Calculated properties

Task: estimate the DFT-r2SCAN result for CuPt (P4/mmm).
Answer: minimum optical phonon frequency ω_min at the Γ point (imaginary modes negative) 164.4 cm^-1